DFT results

Formula & Symmetry & Method & Band gap Eg neglecting spin-orbit coupling (r2SCAN) [eV] \\
\hline
C2H8CdCl2N4S2 & Pmn21 & r2SCAN & 3.91 \\